Calculated properties

RbK3S2 in P-4m2
functional: HSE06
calculated band gap: 3.16 eV

CuGa2S4 in P-3m1
functional: HSE06
calculated band gap: 0.00 eV

RbNaS in P4/nmm, no. 129
functional: HSE06
calculated band gap: 3.47 eV

Ag₂HgSiSe₃Te in Cm, no. 8, +0.75% (001) biaxial strain
functional: HSE06
calculated band gap: 0.76 eV

InGaSTe in Ima2, at 4.5 GPa
functional: LAK
calculated band gap: 0.61 eV

Rb₂PaMoO₆ in I4/mmm, no. 139
functional: HSE06
calculated band gap: 1.69 eV

La2AgAlTe5 in Cmc21
functional: HSE06
calculated band gap: 1.25 eV

GeSiAs in C2/m, no. 12
functional: r2SCAN+rVV10
calculated band gap: 0.90 eV